r²SCAN+rVV10 predicts that Pbam Ru₅Si₃ (010)/R-3m Sb (01-15) has a W_sep of 1.83 J/m2, a minimum atom–atom distance between film and substrate of 2.50 Å and a contact potential difference Φ(Ru₅Si₃) − Φ(Sb) of 0.64 eV.
HSE gives a random alloy of WS1.5Se0.5 in P63/mmc a calculated electronic band gap Eg with SOC included of 1.50 eV, a calculated minimum direct energy gap of 2.15 eV and a calculated bowing parameter b of the energy gap of -0.02 eV.
r²SCAN predicts that YPd12B4 in Im-3 has an electric field gradient (EFG) Vzz at yttrium nuclei of 0.00 ×10²¹ V/m², an electric field gradient (EFG) Vzz at palladium nuclei of -2.70 ×10²¹ V/m², an EFG asymmetry (Pd) of 0.50, an absolute value of eQV_zz/h at the palladium nucleus of 43.0 MHz, a highest nuclear quadrupole resonance frequency of palladium of 12.3 MHz and an electric field gradient (EFG) Vzz at boron nuclei of 0.10 ×10²¹ V/m².
r²SCAN+rVV10 predicts that Ag₂CdGeTe₄ in #121 has a B0 of 46 GPa.
r²SCAN+U and HSE06 predicts that BiCrAsO₆ in #5 has a frequency ω of the strongest infrared-active mode of 494 cm^-1, a band strength A of the most intense IR absorption of 1735 km/mol, a total IR intensity of 10744 km/mol and a highest polar LO phonon frequency of 758 cm^-1.
r²SCAN gives La₂AgAl₃Ge₄ in #115 an electric field gradient (EFG) Vzz at lanthanum nuclei of -1.80 ×10²¹ V/m², an EFG asymmetry (La) of 0.22, an absolute value of eQV_zz/h at the lanthanum nucleus of 8.99 MHz, a highest nuclear quadrupole resonance frequency of lanthanum of 1.92 MHz, an electric field gradient (EFG) Vzz at silver nuclei of -0.17 ×10²¹ V/m² and an EFG asymmetry (Ag) of 0.00.
r²SCAN gives Pd₂Al₅ in #15 a density of states at the Fermi level of 0.21 per eV per atom.
r²SCAN predicts that Fe₇Ir in #123 has a spectral extent of optical hyperbolicity of 0.00 eV and an interband ε2 averaged over 800–2500 nm of 37.
r²SCAN+rVV10 gives BaIn₂Te₄ in #87 an E_hull of 89 meV/atom, an atomisation energy per atom of 3.38 eV atom⁻¹, a mass density of 5.53 g/cm3 and a formation enthalpy with spin-orbit coupling of -0.865 eV atom⁻¹.
BEEF-vdW predicts that RbPH in #1 has a CBM effective mass of 0.55 m_e.
r²SCAN gives Al-doped ZrSi₂(010)/Si(001) interface (Al on Si site) (2D concentration of 1.69×10¹⁴ atoms per cm²) (remark: the contact is strongly strained; an idealized interface; this method failed its lab check) a dopant energy on the Si sublattice deep inside ZrSi₂, relative to the primary interface site of -0.01 eV.
r²SCAN+rVV10 predicts that Hg₂Cd₂ZnTe₅ in #119 (for T = 300 K) has a frequency at which the normalised accumulated lattice thermal conductivity reaches 50% of 43 cm^-1 and a frequency at which the normalised accumulated lattice thermal conductivity reaches 90% of 80 cm^-1.
HSE predicts that the (10-10) facet of CsNiCl₃ in #194 (outermost layer Cs, subsurface Cl, from the bulk band edges) has a surface electron affinity of 2.17 eV.
revPBE gives Bi12GeO20 in I23 (remark: of the electrons alone, at long wavelengths) a RI of 2.45 and a linear birefringence of 0.000. As measured, Bi12GeO20 (I23) has a refractive index of 2.44 (single crystal, at 1064 nm).
r²SCAN+U predicts that Cu2V3(P5TeO20)(PO4) in P1 has an average Bader charge of Cu of 1.24 e, an average Bader charge of V of 2.20 e, an average Bader charge of P of 3.89 e, an average Bader charge of O of -1.46 e and an average Bader charge of Te of 2.59 e.
r²SCAN predicts that NbMnCoIr in #47 has an electric field gradient (EFG) Vzz at niobium nuclei of 4.70 ×10²¹ V/m², an EFG asymmetry (Nb) of 0.08, an absolute value of eQV_zz/h at the niobium nucleus of 36.4 MHz, a highest nuclear quadrupole resonance frequency of niobium of 6.06 MHz, an electric field gradient (EFG) Vzz at manganese nuclei of -1.85 ×10²¹ V/m² and an EFG asymmetry (Mn) of 0.15.